Simulation summary

With HSE06, we obtain for La₂O₄Sr (Fd-3m, #227) a total magnetic moment of 0.00 μB per formula unit.
Calculations on F₅KORb₂Zr (I4mm, #107) with r2SCAN yield a magnetic moment per formula unit of 0.00 μB.